Simulation summary

Co2Ga2HfIr2Mn (No. 115) | DFT-r2SCAN | total spin moment: 5.18 μB per formula unit
Br6Cs3HfI (No. 127) | r2SCAN+rVV10 | net magnetic moment: 0.00 μB/formula unit
BLi2NNi (No. 63) | DFT-PBE | total magnetic moment per formula unit: 0.00 μ_B
cesium lanthanum iron oxide (CsLaFe2O5) (No. 14) | r2SCAN+U | total magnetic moment per formula unit: 0.00 μB
AsSbZn (No. 33) | DFT-r2SCAN | net moment per formula unit: 0.00 μB
lanthanum silicide (La5Si3) (No. 140) | rev-vdW-DF2 | net moment per formula unit: 0.00 μB
La-Mg-Hf-Ir compound La8MgHf15Ir16 (No. 115) | DFT-r2SCAN | magnetic moment: 0.00 μB/formula unit
copper cobalt scandium fluoride (CuCoScF7) (No. 20) | r2SCAN+U | total magnetic moment: 0.00 μB/formula unit
OSbSe (No. 12) | r2SCAN+rVV10 | net magnetic moment: 0.00 μB per formula unit
B27 iron monoboride | RPBE | magnetic moment: 1.2 μB/formula unit
CaFeO3 (Pnma) | r2SCAN+rVV10 | net magnetic moment: 3.87 μB/formula unit
P4S3 (Pnma) | r2SCAN+rVV10 | magnetic moment: 0.00 μB/formula unit
Mn-Fe-Ni compound MnFe2Ni (No. 139) | OFR2 (remark: doubtful) | net magnetic moment: 1.91 μB/formula unit
Rh-Cu-Ga compound RhCuGa2 (No. 67) | DFT-r2SCAN | magnetic moment per formula unit: 0.00 μB
AsPPd (No. 9) | r2SCAN+rVV10 | total spin moment per formula unit: 0.00 μB
Mn-Ni-Al compound MnNiAl2 (No. 123) | DFT-r2SCAN | total magnetic moment: 2.83 μB/formula unit